Simulation summary

crystal; symmetry; method; energy of formation [eV per atom]
monoclinic Li₃MgNpO₆; No. 5; DFT (r2SCAN); -2.56
CsRb3F4; Pm-3m; DFT (PBEsol); -2.67